We ran r2SCAN meta-GGA on Mn2Fe4GeSi (R-3m) and found that its conventional cell volume (hexagonal axes) is 279.8 Å³, its number of atoms in the cell is 24 and its volume per atom is 11.66 Å³.
We ran r2SCAN meta-GGA on Cu₄MgY₃ (R3̄m) and found that its conventional cell volume (hexagonal axes, 24 atoms) is 468.7 Å³ and its volume per atom is 19.53 Å³.